r²SCAN+rVV10 gives GeNbSbO6 (P3) a ΔEf of -2.1 eV atom⁻¹.